Computed values

Compound; Space group; Case; measured; Functional; Remark; Result
Ga₄TiSc(001); I4̄m2; -; -; r²SCAN; on the Sc side of (001), next to Sc, at a higher saddle than the lowest, with the bond at 1.24 Å; TS energy for N₂ bond scission calculated with the r2SCAN meta-GGA 0.03 eV
C₉H₁₂O₄; P1; -; -; r2SCAN+rVV10; -; effective electron mass at 3° to the [110] direction 1.7 m0
H as an interstitial at the interface of Pd(001) on GaN(0001); -; 1.42×10¹⁴ per cm²; -; HSE06; "the cell has a built-in field; a lone dopant may differ; an idealized interface; the same calculation in r2SCAN failed its lab check on Si and Ge"; "electron Schottky barrier height 1.78 eV; Schottky barrier height for holes 1.41 eV"
SnTi₃; Pm3̄m; -; -; SG4; -; density of states N(E) averaged over approximately EF ± 0.4 eV 1.509 states/eV per atom
AgTe₂Se₃; I4/mmm; -; -; r2SCAN+rVV10; -; "ε2 at 0.5 eV excluding the intraband (Drude) term 153; ε2 at 0.75 eV excluding the intraband (Drude) term 103; ε2 at 1 eV excluding the intraband (Drude) term 37; ε2 at 1.25 eV excluding the intraband (Drude) term 22; ε2 at 1.5 eV excluding the intraband (Drude) term 13; ε2 at 2 eV excluding the intraband (Drude) term 8.3"
RuSr₂K₃O₆; C2/m; -; -; HSE06; -; calculated bandgap 3.06 eV
AlPtNbTi; Pmmm; -; -; r²SCAN; -; "Ti-site Vzz 1.80 ×10²¹ V/m²; Ti quadrupolar asymmetry parameter ηQ 0.25; Ti quadrupolar coupling magnitude 10.8 MHz; max. NQR freq. (Ti) 2.29 MHz; Nb-site Vzz -1.98 ×10²¹ V/m²; Nb quadrupolar asymmetry parameter ηQ 0.82"
Pd₅MoSi₄; P4/mmm; -; -; PBEsol; -; V/N 13.9 Å3/atom
WIn₆O₁₂; R3̄; tungsten 4f core state, reference: tungsten, in space group 229; -; r²SCAN; -; "binding energy relative to the valence band maximum 32.89 eV; ΔBE 1.49 eV; initial-state term of the binding energy shift ΔEB 0.23 eV; screening correction to the initial-state core-level shift 1.26 eV"
MoSr₂O₅; Pnma; -; -; r²SCAN; -; net spin moment 0.00 Bohr magnetons per atom
Ga₄GeSb₂Te; I4̄2m; conduction-band electrons; -; HSE06 + SOC; -; "Seebeck coefficient S at T = 600 K and doping concentration 1e+18 cm⁻³ -437 μV K⁻¹; Seebeck coefficient S at T = 600 K and doping concentration 1e+19 cm⁻³ -248 μV K⁻¹; Seebeck coefficient S at T = 600 K and doping concentration 1e+20 cm⁻³ -110 μV K⁻¹"
ErCr4Al8; I4/mmm; -; -; r²SCAN; -; density of states at the Fermi energy 0.29 per eV per atom
LaCoC; P21/c; -; -; r²SCAN; -; "Pugh's ductility index (B/G) 2.75; longitudinal elastic wave velocity (vl) 4.91 km s⁻¹; vt 2.43 km s⁻¹; average acoustic velocity 2.73 km s⁻¹; T_Debye 325 K; κ_min 0.87 W/m·K"
scheelite-type WCaO₄; -; Ca_W center; -; DD-RSH-CAM; further charges may be stable; "trap level Et − Ev (4+/2+) 2.05 eV; trap depth Ec − Et (4+/2+) 5.29 eV; trap level Et − Ev (2+/1+) 2.50 eV; trap depth Ec − Et (2+/1+) 4.84 eV; trap level Et − Ev (1+/0) 2.95 eV; trap depth Ec − Et (1+/0) 4.39 eV"
CdTe; P6₄22; -; CdTe (F-43m): refractive index = 2.74 (single crystal, average index), electronic permittivity = 7.3 (single crystal, 293 K, polished on pitch, infrared reflectivity); r2SCAN+rVV10 shifted to the HSE06 gap; -; "refractive index in the long-wavelength limit 3.07; high-frequency dielectric constant ε∞ 9.45; real refractive index (589 nm) 3.51; long-wavelength birefringence 0.282; Δn at 589 nm 0.304; direct optical absorption onset E_onset at 1 μm⁻¹ 1.28 eV"
C₁₄H₁₁ClN₂OS; P1̄; -; -; r2SCAN+rVV10; -; "O-site Vzz -15.2 ×10²¹ V/m²; O quadrupolar asymmetry parameter ηQ 0.13; O quadrupolar coupling magnitude 9.42 MHz; max. NQR freq. (O) 2.82 MHz; S-site Vzz 20.5 ×10²¹ V/m²; S quadrupolar asymmetry parameter ηQ 0.79"